Computed values

Task: estimate the PBEsol result for monoclinic Lu2C3N6 (C2/m, No. 12).
Answer: frequency of the lowest Γ-point optical mode (negative values denote imaginary frequencies) 81.97 cm-1, orientationally averaged electronic relative permittivity εr,∞ 4.798, orientation-averaged linear thermal expansion coefficient αL(300 K) 8.252 ×10⁻⁶ K⁻¹, Grüneisen parameter at 300 K 1.096, isobaric heat capacity at 300 K 182.3 J/(mol K) and third-law entropy at 298.15 K 193.6 J/(mol K)